DFT results

Calculations on hexagonal Ti6BeGe2 (P-62m) with r2SCAN yield a conventional cell volume of 140.4 Å³ and a number of formula units Z of 1. Calculations on 3R-MoTe2 with r²SCAN+rVV10 yield a unit cell volume (hexagonal axes) of 232.4 Å³ and a number of formula units Z of 3. With BLYP, we obtain for hexagonal Gd5Si3 (P63/mcm) a volume of the conventional unit cell of 429.1 Å³ and a number of atoms in the cell of 16. Calculations on hexagonal HfTa2V3N6 (P-6m2) with HSE06 yield a unit-cell volume of 115.4 Å³ and a number of atoms in the cell of 12. Calculations on orthorhombic ordered MgS0.5Te0.5 (Pmc21) with LDA yield a conventional cell volume of 213.6 Å³ and a number of atoms in the cell of 8. Calculations on orthorhombic TiWRu6Al4 (Pmmm) with PET-OMat-S (machine-learned potential) yield a unit cell volume of 168.8 Å³, a number of formula units Z of 1 and a volume per atom of 14.06 Å³. Calculations on tetragonal GaAl3Bi4 (P-4m2) with PET-OMat-S (machine-learned potential) yield a conventional cell volume of 269.5 Å³ and a number of formula units Z of 1. Calculations on rhombohedral CaZrPI (R3m) with PBEsol yield a unit cell volume (hexagonal axes, 12 atoms) of 293.9 Å³.